First-principles data

PET-MAD-S 1.6 (machine-learned potential) gives Y3GaSc6N10 (yttrium gallium scandium nitride) in No. 6 a cell volume V of 245.5 Å³, a number of atoms in the cell of 20 and a volume per atom of 12.27 Å³.